First-principles data

tetragonal Nb-Au compound NbAu4 in I4/m | PBEsol | conventional cell volume: 169.5 Å³ | number of atoms in the cell: 10 | volume per atom: 16.95 Å³
tetragonal Na3MgH5 (sodium magnesium hydride) in P4/mbm | r²SCAN | cell volume V (18 atoms): 227.9 Å³ | volume per atom: 12.66 Å³
orthorhombic LaYMn4Si4 (lanthanum yttrium manganese silicide) in Cmmm | r²SCAN | unit cell volume (Z = 2): 332.0 Å³
orthorhombic Na2ScInBr6 (sodium scandium indium bromide) in Cmc21 | r²SCAN+rVV10 | unit cell volume: 1194 Å³ | number of formula units Z: 4 | volume per atom: 29.85 Å³
trigonal Y-Ag-Ir compound Y3AgIr2 in P-3m1 | PET-OMAD-S (machine-learned potential) | unit cell volume (6 atoms): 121.8 Å³ | volume per atom: 20.30 Å³
monoclinic Mg5CdO6 (magnesium cadmium oxide) in C2/m | PET-MAD-S 1.6 (machine-learned potential) | volume of the unit cell (24 atoms): 239.1 Å³
GaAlNP in P3m1 | PET-OMat-S (machine-learned potential) | cell volume V (Z = 1): 63.70 Å³
tetragonal LuBiO2I2 in P4mm | r²SCAN+D3(BJ) | cell volume (6 atoms): 141.8 Å³ | volume per atom: 23.63 Å³
diamond cubic Si in Fd-3m | PBE | conventional cell volume: 164.1 Å³ | number of atoms in the cell: 8
AgCu2Al4 in Fmm2 | HSE12s | unit-cell volume: 423.4 Å³ | number of formula units Z: 4
monoclinic Sc2CoNiO6 (scandium cobalt nickel oxide) in P21/c | MACE-MPA-0 (machine-learned potential) | unit-cell volume: 200.0 Å³ | number of formula units Z: 2
tetragonal Ta-Ti-W-Pt compound Ta3TiW2Pt2 in I4mm | PBEsol | volume of the conventional unit cell: 259.5 Å³ | number of formula units Z: 2